First-principles data

Calculations on HgPb4S3Se2 (space group I4/mmm) with DFT-PBEsol (remark: without LO-TO splitting) yield a highest phonon wavenumber at q = 0 (without LO–TO splitting) of 281 cm-1. Calculations on BeZn$_{3}$S$_{4}$ (space group P$\bar{4}$m2) with MACE-MPA-0+D3(BJ) (machine-learned potential) (remark: without LO-TO splitting) yield a highest phonon wavenumber at q = 0 (without LO–TO splitting) of 544 cm-1. With EAM (force field), we obtain for Pt2Pd3 (space group I4/mmm) (remark: without LO-TO splitting) a highest phonon wavenumber at q = 0 (without LO–TO splitting) of 197 cm-1. Calculations on 9R-BaSiO$_{3}$ ((11$\bar{2}$0) biaxial strain, ε = +2.4%) with DFT-r2SCAN (remark: without LO-TO splitting) yield a highest phonon wavenumber at q = 0 (without LO–TO splitting) of 767 cm-1. Calculations on Ge$_{2}$ON$_{2}$ (space group Imm2) with DFT-r2SCAN (remark: without LO-TO splitting) yield a highest phonon wavenumber at q = 0 (without LO–TO splitting) of 907 cm-1. Calculations on FeAl6Ge2 (space group P-62m) with PET-OMat-S (machine-learned potential) (remark: without LO-TO splitting) yield a highest phonon wavenumber at q = 0 (without LO–TO splitting) of 322 cm-1. With DFT-PBEsol, we obtain for Ir$_{2}$PdLi$_{3}$ (space group Cmmm) (same cell size and shape as Ir$_{2}$PdZn$_{3}$) (remark: without LO-TO splitting) a highest phonon wavenumber at q = 0 (without LO–TO splitting) of 498 cm-1. Calculations on TiSi$_{3}$C$_{4}$ (space group Pmm2) with DFT-PBEsol (remark: without LO-TO splitting) yield a highest phonon wavenumber at q = 0 (without LO–TO splitting) of 825 cm-1.